DFT (r2SCAN) gives tetragonal Cu$_2$In$_2$NiPdTi$_2$ [P$\bar{4}$m2] a quadrupole coupling size (Ni) of 0.516 MHz, a highest NQR line (Ni) of 0.258 MHz, a field gradient Vzz (Pd) of -0.26 ×10²¹ V/m², a field gradient's asymmetry (Pd) of 0.00, a quadrupole coupling size (Pd) of 4.08 MHz and a highest NQR line (Pd) of 1.22 MHz. DFT (r2SCAN) gives Ba2PdZn4Ge3 [P-4m2] a quadrupole coupling size (Pd) of 164 MHz and a highest NQR line (Pd) of 49.3 MHz. DFT (r2SCAN) predicts that trigonal NiSn$_6$Sr$_2$ [P$\bar{3}$m1] has a quadrupole coupling size (Ni) of 3.58 MHz, a highest NQR line (Ni) of 1.79 MHz, a field gradient Vzz (Sn) of -9.23 ×10²¹ V/m² and a field gradient's asymmetry (Sn) of 0.51. DFT (r2SCAN) gives TaNiB2 [Pnma] a quadrupole coupling size (Ni) of 9.65 MHz and a highest NQR line (Ni) of 5.43 MHz.